DFT results

## HgRb2SnTe4 [I-42m]
AMSET without the carriers' screening of phonons (r2SCAN's bands fitted to HSE06's, with spin-orbit coupling) results
POP share of the total hole scattering rate at 600 K (pure crystal): 98 %
ratio of the maximum p-type power factor along the best axis to the worst-axis power factor at the same carrier concentration (AMSET, 600 K): 1.7
maximum p-type power factor along the best axis at 600 K from AMSET: 7.6 μW/(cm K²)
AMSET-predicted p-type electrical conductivity at a carrier density of 10¹⁹ cm⁻³ and T = 600 K: 8 S/cm
hole mobility at p = 10¹⁹ cm⁻³ and 600 K (AMSET): 5 cm²/Vs

## Co2NbGa [Fm-3m]
DFT (r2SCAN) results
spectral reflectance R(λ) at 450 nm: 61 %
spectral reflectance R(λ) at 550 nm: 59 %
spectral reflectance R(λ) at 633 nm: 53 %
spectral reflectance R(λ) at 650 nm: 52 %

## ordered Mg0.5Cd0.5Te0.25Se0.75 [C2], v_{Mg}
DD-RSH-CAM results
remark: further charges may be stable
E(3+/2+) - E_VBM: 0.21 eV
E_CBM - E(3+/2+): 2.80 eV
E(2+/0) - E_VBM: 1.08 eV
E_CBM - E(2+/0): 1.93 eV
E(0/−) - E_VBM: 1.44 eV
E_CBM - E(0/−): 1.58 eV

## Ge4PbSn [Imm2]
vdW-DF-cx results
lowest ω_opt(Γ) (< 0 if imaginary): 29.02 cm⁻¹

## AlCoGa4 [I4/mcm]
r2SCAN+DMFT at 600 K with a fixed double counting, paramagnetic results
paramagnetic DMFT band gap: 0.0 eV
mass renormalisation factor within DMFT: 1.09
γ_DMFT per f.u.: 6.2 mJ/(mol K²)
largest single-axis instantaneous local moment from dynamical mean-field theory: 1.34 Bohr magnetons
DMFT long-time local moment along one axis in the paramagnetic state, maximum over sites: 0.08 Bohr magnetons

## CaMnAl4 [Pmma]
DFT (r2SCAN) results
local magnetic moment on Mn: 2.50 Bohr magnetons

## AuIr2S4 [Fd-3m]
DFT (r2SCAN) results
atomic volume: 18.2 Å³/atom

## silver tetrachloroaurate [C2/c], n-type carriers
HSE06 + spin-orbit coupling results
S (600 K, doping 1e+18 cm⁻³): -617 μV K⁻¹
S (600 K, doping 1e+19 cm⁻³): -419 μV K⁻¹
S (600 K, doping 1e+20 cm⁻³): -227 μV K⁻¹
S (600 K, doping 1e+21 cm⁻³): -74 μV K⁻¹